formula & space group & theory & result \\
\hline
tetragonal EuGa₂Al₂ & I4/mmm & r2SCAN & volume of the unit cell (10 atoms) 199.4 Å³ \\
cubic scandium phosphide & F4̄3m & HSEsol & volume of the unit cell 203.2 Å³; number of formula units Z 4; volume per atom 25.40 Å³ \\